formula, symmetry, system, functional, tensile surface stress τ averaged over in-plane directions [N/m]
YAu3, Pmmn, "(010) surface, ending in half a plane of YAu over Au", r2SCAN, 0.9